Q: What does PBEsol give for Sc2HfIr3 (110) (P4/mmm) (slab thickness = 4.4 Å) (remark: doubtful)?
A: The density of electronic states g(E) within roughly 0.2 eV on either side of the Fermi level is 0.609 states/eV per atom.